r²SCAN+rVV10 predicts that AcNbO4 (space group I41/a) has a unit cell volume of 362.6 Å³ and a number of formula units Z of 4.
BLYP predicts that α′-Ag3In has a unit cell volume of 83.45 Å³ and a number of atoms in the cell of 4.